First-principles data

PBEsol+DMFT predicts that inverse Heusler CoFe2Ge has a maximum PM-phase persistent d-shell moment of 2.462 Bohr magnetons and a maximum short-time (τ = 0) d-shell moment of 2.686 Bohr magnetons.

PBEsol+DMFT gives tetragonal LiPtTi4 in P4/mmm a maximum PM-phase persistent d-shell moment of 0.117 Bohr magnetons, a maximum short-time (τ = 0) d-shell moment of 1.714 Bohr magnetons and a quasiparticle mass renormalization of 1.159.

PBEsol+DMFT gives trigonal Ag3NiCo2 in P3m1 (+1% isotropic strain within the (0001) plane) a maximum PM-phase persistent d-shell moment of 1.645 Bohr magnetons and a maximum short-time (τ = 0) d-shell moment of 1.873 Bohr magnetons.

PBEsol+DMFT predicts that orthorhombic TiCu2SeTe2 in Cmc21 has a maximum PM-phase persistent d-shell moment of 0.107 Bohr magnetons, a maximum short-time (τ = 0) d-shell moment of 1.578 Bohr magnetons and a quasiparticle mass renormalization of 1.103.

PBEsol+DMFT gives cubic Mo3As in Pm-3n a maximum PM-phase persistent d-shell moment of 0.063 Bohr magnetons, a maximum short-time (τ = 0) d-shell moment of 1.755 Bohr magnetons and a quasiparticle mass renormalization of 1.106.

PBEsol+DMFT predicts that tetragonal PtFe6Ge in P4/mmm has a maximum PM-phase persistent d-shell moment of 2.018 Bohr magnetons and a maximum short-time (τ = 0) d-shell moment of 2.424 Bohr magnetons.

PBEsol+DMFT gives orthorhombic NiNbSi in Imma a maximum PM-phase persistent d-shell moment of 0.091 Bohr magnetons, a maximum short-time (τ = 0) d-shell moment of 1.721 Bohr magnetons and a quasiparticle mass renormalization of 1.227.

PBEsol+DMFT gives tetragonal Al5CoCu4 in P4/mmm (lattice fixed to that of Ir4CoAl5) a maximum PM-phase persistent d-shell moment of 0.313 Bohr magnetons, a maximum short-time (τ = 0) d-shell moment of 1.331 Bohr magnetons and a quasiparticle mass renormalization of 1.298.

PBEsol+DMFT gives D019 InTi3 in P63/mmc a maximum PM-phase persistent d-shell moment of 0.238 Bohr magnetons, a maximum short-time (τ = 0) d-shell moment of 1.693 Bohr magnetons and a quasiparticle mass renormalization of 1.301.

PBEsol+DMFT predicts that C54 titanium digermanide in Fddd has a maximum PM-phase persistent d-shell moment of 0.059 Bohr magnetons, a maximum short-time (τ = 0) d-shell moment of 1.637 Bohr magnetons and a quasiparticle mass renormalization of 1.112.

PBEsol+DMFT predicts that rhombohedral Ag4Ni3Co in R3m has a maximum PM-phase persistent d-shell moment of 1.610 Bohr magnetons and a maximum short-time (τ = 0) d-shell moment of 1.867 Bohr magnetons.

PBEsol+DMFT predicts that TiAuAl in Cmcm has a maximum PM-phase persistent d-shell moment of 0.435 Bohr magnetons, a maximum short-time (τ = 0) d-shell moment of 1.712 Bohr magnetons and a quasiparticle mass renormalization of 1.348.

PBEsol+DMFT predicts that MnNi6 in R-3m has a maximum PM-phase persistent d-shell moment of 2.948 Bohr magnetons and a maximum short-time (τ = 0) d-shell moment of 3.270 Bohr magnetons.

PBEsol+DMFT predicts that Mn8Co4SiGe3 in P-43m has a maximum PM-phase persistent d-shell moment of 3.390 Bohr magnetons and a maximum short-time (τ = 0) d-shell moment of 3.578 Bohr magnetons.

PBEsol+DMFT gives V4CoZn in P4/mmm a maximum PM-phase persistent d-shell moment of 0.372 Bohr magnetons, a maximum short-time (τ = 0) d-shell moment of 1.958 Bohr magnetons and a quasiparticle mass renormalization of 1.385.

PBEsol+DMFT predicts that orthorhombic Pt3Fe3NbTi in Pmm2 (superlattice period 1 + 1) has a maximum PM-phase persistent d-shell moment of 1.719 Bohr magnetons, a maximum short-time (τ = 0) d-shell moment of 2.309 Bohr magnetons and a quasiparticle mass renormalization of 2.603.